Simulation summary

We ran r2SCAN+rVV10 on SrCaN in R3m and found that its cell volume V (hexagonal axes) is 237.0 Å³, its number of formula units Z is 3 and its volume per atom is 26.33 Å³.
When wurtzite gallium monophosphide is calculated with DFT (LDA), the unit cell volume (Z = 2) is 80.22 Å³ and the volume per atom is 20.06 Å³.
When Sn6CSi3 in R3m, no. 160 is calculated with PET-OMAD-S (machine-learned potential), the conventional cell volume (hexagonal axes) is 722.7 Å³, the number of formula units Z is 3 and the volume per atom is 24.09 Å³.
When LaYV2O8 in I-4m2 is calculated with PET-OMat-S+D3(BJ) (machine-learned potential), the cell volume is 345.5 Å³ and the number of atoms in the cell is 24.
We ran r2SCAN+rVV10 on Sc3BSe6 in C2/m, no. 12 and found that its unit-cell volume is 907.2 Å³ and its number of formula units Z is 4.
When antifluorite disodium selenide is calculated with DFT (PBE), the volume of the unit cell (12 atoms) is 320.7 Å³.
We ran N12 on chalcopyrite zinc germanium dinitride and found that its conventional cell volume (Z = 4) is 179.3 Å³.
When Li5HfP3 in C2/c, no. 15 is calculated with PET-OMat-S (machine-learned potential), the unit-cell volume (Z = 4) is 632.9 Å³.
When Ni4Si in I4/m, no. 87 is calculated with PET-OMat-S (machine-learned potential), the cell volume is 107.1 Å³ and the number of atoms in the cell is 10.
We ran PET-OMat-S (machine-learned potential) on SnGe2Si2 in R3m, no. 160 and found that its unit cell volume (hexagonal axes) is 741.5 Å³ and its number of formula units Z is 6.
When CePd5Ge3 in Pnma is calculated with DFT (r2SCAN), the unit cell volume is 614.9 Å³ and the number of atoms in the cell is 36.
We ran DFT (r2SCAN) on Ta7Nb2Au4C6 in P2/m and found that its unit-cell volume is 529.0 Å³ and its number of formula units Z is 2.